First-principles data

At the r²SCAN level, Cu2ZrBi2 (P-3m1, No. 164) shows a unit cell volume (Z = 1) of 120.3 Å³ and a volume per atom of 24.06 Å³.

At the MACE-MPA-0 (machine-learned potential) level, KCa2TaO5 (Immm, No. 71) shows a unit cell volume (Z = 2) of 267.0 Å³.

According to PBE, AuCu2 (P-3m1, No. 164) has a unit cell volume of 43.09 Å³ and a number of formula units Z of 1.

According to r²SCAN, Mg3Ta2O8 (Cmce, No. 64) has a unit cell volume (52 atoms) of 623.5 Å³.

At the GAM level, Cd3Zn2Se5 (Cm, No. 8) shows a unit cell volume of 573.9 Å³ and a number of formula units Z of 2.

According to r²SCAN, Mg3Sc5N7 (R3m) has a unit cell volume (hexagonal axes, Z = 3) of 541.8 Å³.

According to r²SCAN+D3(BJ), Zr3S3SeTe2 (P31m, No. 157) has a unit cell volume of 235.5 Å³ and a number of atoms in the cell of 9.

At the r²SCAN-L level, ScCu5 (F-43m) shows a unit cell volume (24 atoms) of 322.8 Å³.

According to HSE06, SnGe3Pb6 (I-4m2) has a unit cell volume (20 atoms) of 702.7 Å³.

According to PET-OMAD-S (machine-learned potential), Cd2SeTe (P3m1, No. 156) has a unit cell volume of 498.2 Å³ and a number of formula units Z of 4.

According to MS2, CsCl-type MgPd (Pm-3m) has a unit cell volume (2 atoms) of 31.20 Å³.

At the r²SCAN level, Zr3O (R-3c, No. 167) shows a unit cell volume (hexagonal axes) of 431.8 Å³ and a number of formula units Z of 6.

According to PET-MAD-S 1.6 (machine-learned potential), InP3 (R-3m, No. 166) has a unit cell volume (hexagonal axes, 24 atoms) of 489.1 Å³.

According to SevenNet-l3i5 (machine-learned potential), anatase HfO2 (I41/amd) has a unit cell volume of 169.9 Å³ and a number of formula units Z of 4.

At the LDA level, BeOsPb (I4mm) shows a unit cell volume of 91.28 Å³ and a number of atoms in the cell of 6.

According to r²SCAN, Sr2NiH4 (Pmmn, No. 59) has a unit cell volume of 211.4 Å³, a number of atoms in the cell of 14 and a volume per atom of 15.10 Å³.

At the r²SCAN level, In5GaN6 (P31m, No. 157) shows a unit cell volume of 177.6 Å³ and a number of formula units Z of 1.

At the PBEsol level, KNaTe (Pnma, No. 62) shows a unit cell volume of 396.4 Å³, a number of formula units Z of 4 and a volume per atom of 33.03 Å³.

According to RPBE, Mn2PAs (P-6m2, No. 187) (remark: doubtful) has a unit cell volume of 60.20 Å³ and a number of atoms in the cell of 4.

According to r²SCAN, Ta2IrAl3 (P63/mmc, No. 194) has a unit cell volume (Z = 2) of 183.0 Å³.

According to r²SCAN, BaMg12 (I4/mmm, No. 139) has a unit cell volume of 663.8 Å³, a number of atoms in the cell of 26 and a volume per atom of 25.53 Å³.

At the r²SCAN level, Ca2LaCu2Zn2Si4 (Immm) shows a unit cell volume of 424.4 Å³ and a number of formula units Z of 2.

At the optB88-vdW level, scheelite CaWO4 shows a unit cell volume of 314.2 Å³ and a number of formula units Z of 4.

At the r²SCAN+rVV10 level, MgGa2GeP4 (I-4) shows a unit cell volume (Z = 2) of 335.4 Å³ and a volume per atom of 20.96 Å³.

At the rev-vdW-DF2 level, CsNiRhCl6 (P-31m, No. 162) shows a unit cell volume (18 atoms) of 509.2 Å³.

According to MS-B86bl, TaB (Cmcm) has a unit cell volume (8 atoms) of 89.65 Å³ and a volume per atom of 11.21 Å³.

At the r²SCAN level, MnGa (Pnma, No. 62) shows a unit cell volume (8 atoms) of 115.1 Å³.

According to PBEsol, orthorhombic tridymite (SiO2) (C2221, No. 20) has a unit cell volume (24 atoms) of 366.1 Å³.

At the r²SCAN level, Ru2P2SeS (P21, No. 4) shows a unit cell volume of 188.7 Å³, a number of formula units Z of 2 and a volume per atom of 15.73 Å³.

At the r²SCAN level, YGa2 (Fd-3m, No. 227) shows a unit cell volume of 464.9 Å³, a number of atoms in the cell of 24 and a volume per atom of 19.37 Å³.

At the PET-MAD-S 1.6 (machine-learned potential) level, TiZnPt10P2 (I4/mmm, No. 139) shows a unit cell volume (28 atoms) of 422.8 Å³.

According to PW91, AuInSe2 (P3m1) has a unit cell volume of 118.5 Å³, a number of atoms in the cell of 4 and a volume per atom of 29.63 Å³.